{"formula": "hexagonal Co2GaTa", "sg": "P63/mmc, hexagonal", "xc": "DFT-r2SCAN", "states at the Fermi level per eV per atom of its element (Co 3d)": 0.30, "states at the Fermi level per eV per atom of its element (Ta 5d)": 0.31, "states at the Fermi level per eV per atom of its element (Ga 4s)": 0.008, "states at the Fermi level per eV per atom of its element (Ga 4p)": 0.13}
{"formula": "tetragonal Co3Fe2MnNi2", "sg": "P-4m2, tetragonal", "xc": "MS-B86bl", "remark": "not the ground state; doubtful: it includes the strain energy of another functional's geometry", "formation energy [eV per atom]": -0.01}
{"formula": "orthorhombic Cu2ScY", "sg": "Amm2, orthorhombic", "xc": "DFT-r2SCAN", "mean Bader basin volume (Y) [Å³]": 16.8, "mean Bader basin volume (Sc) [Å³]": 13.3, "mean Bader basin volume (Cu) [Å³]": 24.2}
{"formula": "monoclinic manganese monosilicide (MnSi)", "sg": "P21/c, monoclinic", "xc": "DFT-r2SCAN", "states at the Fermi level [per eV per atom]": 0.46}
{"formula": "orthorhombic NiTe5V2", "sg": "Cmcm, orthorhombic", "xc": "r2SCAN+rVV10", "mean Bader charge (Ni) [e]": -0.10, "mean Bader charge (V) [e]": 1.14, "mean Bader charge (Te) [e]": -0.44}
{"formula": "Sr2CuTeS5", "sg": "Cmc21", "xc": "DFT-r2SCAN", "band centre from the valence band top (filled shells, S 3p) [eV]": -2.49}
{"formula": "In2GaAlAs4", "sg": "Cm", "case": "on the lattice of In2GaAlSb4", "xc": "DFT-PBEsol", "calculated band gap [eV]": 0.00}
{"formula": "apatite-type Ba5FO12V3", "case": "vacancy on the O sublattice, 12i Wyckoff site with reduced coordinates (0.09, 0.35, 0.58)", "xc": "r2SCAN with HSE06 band edges", "remark": "further charges may be stable", "zero phonon line (electron capture at charge +2) [eV]": 2.84, "relaxation energy (electron capture at charge +2) [eV]": 1.53, "emission peak if radiative (electron capture at charge +2) [eV]": 1.32, "emission width at 300 K (electron capture at charge +2) [eV]": 0.74}